Calculated properties

Calculations on SrCa3Cu intermetallic (Cmcm, orthorhombic) with r2SCAN meta-GGA yield a volumetric mass density of 2.42 g/cc, a ΔE vs. competing phases of 53 meV per atom, an E_coh of 2.38 eV/atom and an electronic DOS g(EF) of 1.07 per eV per atom.
With r²SCAN+rVV10, we obtain for Sr2FeH6 (Fm-3m) a volumetric mass density of 3.94 g/cc, a ΔE vs. competing phases of -141 meV per atom and an E_coh of 3.14 eV/atom.
With r2SCAN meta-GGA, we obtain for PbOs2O6 (P-31m) a volumetric mass density of 9.03 g/cc, a ΔE vs. competing phases of 22 meV per atom and an E_coh of 5.18 eV/atom.
With r²SCAN+rVV10, we obtain for praseodymium indium antimonide (Pr2InSb4) (P-4m2, tetragonal) a volumetric mass density of 6.97 g/cc, a ΔE vs. competing phases of 36 meV per atom and an electronic DOS g(EF) of 0.27 per eV per atom.
With r²SCAN+rVV10, we obtain for mercury zinc selenide (HgZnSe2) (P-4m2, tetragonal) a volumetric mass density of 6.90 g/cc, a ΔE vs. competing phases of 27 meV per atom and an E_coh of 2.47 eV/atom.
With r²SCAN+rVV10, we obtain for Cs2 Ge1 I6 Sn1 (I4/m, tetragonal) a volumetric mass density of 4.65 g/cc and a ΔE vs. competing phases of 14 meV per atom.
Calculations on lithium gadolinium sulfide (LiGdS2) (I41/amd, tetragonal) with r2SCAN meta-GGA yield a volumetric mass density of 4.47 g/cc, a ΔE vs. competing phases of -29 meV per atom and an E_coh of 4.95 eV/atom.
With r²SCAN+rVV10, we obtain for thallium chromium telluride (TlCr5Te8) (C2/m, monoclinic) a volumetric mass density of 6.65 g/cc, a ΔE vs. competing phases of 8 meV per atom, an E_coh of 3.38 eV/atom and an electronic DOS g(EF) of 0.29 per eV per atom.
With r2SCAN meta-GGA, we obtain for thortveitite-type In2Ge2O7 (C2/m) a volumetric mass density of 5.66 g/cc, a ΔE vs. competing phases of -5 meV per atom and an E_coh of 4.79 eV/atom.
Calculations on Al1 B1 P1 Sb1 (P3m1, trigonal) with DFT (PBEsol) yield a volumetric mass density of 4.090 g/cc, a ⟨dNN⟩ of 2.155 Å, a cell parameter a of 3.752 Å, a cell parameter along the c axis of 6.343 Å and an average nearest-neighbor distance at the 4-coordinate B site of 2.227 Å.
Calculations on titanium indium selenide (Ti6InSe) (Pm-3, cubic) with r2SCAN meta-GGA yield a volumetric mass density of 5.83 g/cc, an E_coh of 4.42 eV/atom and an electronic DOS g(EF) of 1.082 per eV per atom.
Calculations on SrHg2Sn2 intermetallic (I4/mmm, tetragonal) with r2SCAN meta-GGA yield a volumetric mass density of 8.46 g/cc, a ΔE vs. competing phases of 69 meV per atom, an E_coh of 2.18 eV/atom and an electronic DOS g(EF) of 0.26 per eV per atom.
With r²SCAN+rVV10, we obtain for C8P2O5 (R32) a volumetric mass density of 1.91 g/cc, a ΔE vs. competing phases of 95 meV per atom, an E_coh of 6.45 eV/atom and an electronic DOS g(EF) of 0.02 per eV per atom.
Calculations on barium beryllium oxide (BaBe4O5) (Pmn21, orthorhombic) with r2SCAN meta-GGA yield a volumetric mass density of 3.73 g/cc, a ΔE vs. competing phases of 53 meV per atom and an E_coh of 6.04 eV/atom.
Calculations on LiB (C2/m) with r2SCAN meta-GGA yield a volumetric mass density of 1.40 g/cc, an E_coh of 3.91 eV/atom and an electronic DOS g(EF) of 0.149 per eV per atom.
When SmTaO4 (C2/c) is measured, the density is 8.55 g/cm³ (X-ray diffraction). Calculations on samarium tantalum oxide (SmTaO4) (P21/c, monoclinic) with r2SCAN meta-GGA yield a volumetric mass density of 8.48 g/cc and a ΔE vs. competing phases of 20 meV per atom.